Simulation summary

crystal	symmetry	method	result
Y2AgC	R-3m	DFT-HSE06	calculated energy gap 0.00 eV
CaMg2Zn6	Immm, orthorhombic	DFT-r2SCAN	width of the hyperbolic frequency range 0.00 eV; avg. Im ε_inter for λ from 800 to 2500 nm 51